DFT results

Positive charge carriers (holes) in ClO<sub>4</sub>Tl (Pnma) was studied in r2SCAN + SOC, where its thermopower S with 1e+18 carriers/cm³ at 300 K equals 638 uV/K, its thermopower S with 1e+19 carriers/cm³ at 300 K equals 440 uV/K, its thermopower S with 1e+20 carriers/cm³ at 300 K equals 245 uV/K and its thermopower S with 1e+21 carriers/cm³ at 300 K equals 83 uV/K. Within MACE-MPA-0 (machine-learned potential), I<sub>4</sub>K<sub>2</sub>Pb (C2/m) (at the lattice parameters of Rb<sub>2</sub>PbI<sub>4</sub>) is found to have a lowest optical-branch frequency at the BZ center (negative for an imaginary mode) of 27.01 cm-1. BaPt4Sn4 (P42/n) was studied in r²SCAN, where its ⟨q<sub>Bader</sub>⟩(Ba) equals 1.43 e, its ⟨q<sub>Bader</sub>⟩(Pt) equals -1.13 e and its ⟨q<sub>Bader</sub>⟩(Sn) equals 0.77 e. Within r²SCAN, monoclinic I1 Nd3 S8 Si2 (C2/c) is found to have a bulk modulus B of 52.2 GPa.